| compound | space group | case | theory | result |
|---|---|---|---|---|
| Ru₂TiSn | P4/mmm | - | DFT-HSE06 | theoretical band gap with spin-orbit coupling 0.00 eV |
| AgBi₂S₃Cl | P2₁/m | p-type conduction | HSE06 + SOC | Seebeck coefficient at 600 K (doping 1e+18 per cm³) 719 μV/K; Seebeck coefficient at 600 K (doping 1e+19 per cm³) 521 μV/K; Seebeck coefficient at 600 K (doping 1e+20 per cm³) 324 μV/K; Seebeck coefficient at 600 K (doping 1e+21 per cm³) 132 μV/K |